Computed values

GaIn4As4N in Imm2, orthorhombic was studied in DFT (r2SCAN), where its mean distance from As to its 4 nearest neighbours equals 2.597 Å.